Simulation summary

Within r2SCAN + SOC, FeNi₃ (Pmmm, #47) is found to have a spin-only magnetisation of 1.35 T. Experiment gives FeNi3 (Pm-3m) a saturation magnetisation of 1.265 T (300 K).

Ca3RhAg2 (Cmmm) was studied in r²SCAN, where its nearest-neighbour Ca–Rh distance equals 2.99 Å and its nearest-neighbour Ca–Ag distance equals 3.05 Å.

Na₂CrO₄·4H₂O (P2₁/c, #14) was studied in HSE06, where its calculated band gap equals 4.73 eV.

Within r²SCAN, CoNi2Ir (Pmm2) is found to have a shortest Ni–Ni distance of 2.49 Å, a nearest-neighbour Co–Ni distance of 2.51 Å and a nearest-neighbour Co–Ir distance of 2.53 Å.

SnSiC (Imm2, #44) was studied in HSE06, where its wavenumber of the lowest-lying optical phonon at the Brillouin zone centre (negative if imaginary) equals 91.68 cm^-1.

Within r2SCAN+rVV10, C₂H₁₈N₁₈ (P1̄, #2) is found to have a nearest-neighbour H–N distance of 1.02 Å, a shortest N–N distance of 1.27 Å and a nearest-neighbour C–N distance of 1.34 Å.

LaMg(100) covered by Hf(0001), lattice match 4 was studied in r2SCAN+rVV10, where its work of separation equals 2.35 J m-2, its shortest distance across the interface equals 2.99 Å and its contact potential difference equals 2.12 eV.

Within r2SCAN+U, Al₂VO₅ (Cmcm, #63) is found to have a calculated band gap of 0.69 eV.

Within r²SCAN, Hg₂SnSiP₄ (I4̄, #82) is found to have an energy spacing of the two uppermost valence bands of 0.05 eV.

Within HSE06, CsCl-type TmCd (Pm-3m) is found to have a C33 of 85.9 GPa, a C44 of 53.3 GPa and a C66 of 53.3 GPa.

The In(Sn)–Zn(Sn) center in cassiterite (SnO₂) was studied in r²SCAN (remark: the host may rearrange around In_Sn–Zn_Sn(-1)), where its trap level E_t − E_v (−/2−) equals 0.49 eV.

L12 NiPd₃ was studied in r²SCAN, where its net magnetization equals 0.51 μ_B/atom.

The (132) surface of Cu2IrO5 (C2/c) (ending in Cu0.5O (out of Cu2IrO5) over Cu1.5IrO4 (out of Cu2IrO5) and Cu2IrO5) was studied in r²SCAN, where its surface energy per unit area equals 1.27 J m-2.

Within r2SCAN+rVV10, PbCl₆F₂ (P1̄, #2) is found to have an energy spacing of the two uppermost valence bands of 0.22 eV.

SrZnOSe (Cmc2₁, #36) was studied in r²SCAN, where its piezoelectric stress coefficient e_33 maximized over crystal orientation equals 0.34 C/m2, its maximum longitudinal piezoelectric strain constant equals 6.4 pC/N, its largest shear piezoelectric modulus d equals 14.4 pC/N, its absolute value of the hydrostatic piezoelectric charge coefficient equals 2.2 pC/N, its piezoelectric voltage constant g_33 maximized over crystal orientation equals 71.7 mV m/N and its largest squared thickness coupling factor equals 1.5 %.

Within r2SCAN+rVV10, Rb₃Pb₂Br₂Cl₅ (I4/mmm, #139) is found to have an electron DOS mass m_de of 0.97 m_0, an effective density of states for electrons at room temperature of 2.4e+19 per cm³, an energy offset of the second conduction band from the first of 0.00 eV, a hole effective mass m_p* of 0.40 m_0, a density of states effective mass of holes of 0.85 m_0 and a VB effective density of states at room temperature of 2e+19 per cm³.